Calculated properties

With PET-OMAD-S (machine-learned potential), we obtain for Ge<sub>11</sub>Si in Cm, No. 8 a unit cell volume of 540.4 Å³ and a number of atoms in the cell of 24.